Computed values

| Crystal | Symmetry | Theory | Js [T] | Spin polarization at the Fermi level [%] |
|---|---|---|---|---|
| NiIrGe | Pnma | r²SCAN | 0.11 | -29 |
| URh₆Si₄ | P6̄m2 | r²SCAN | 0.16 | 8 |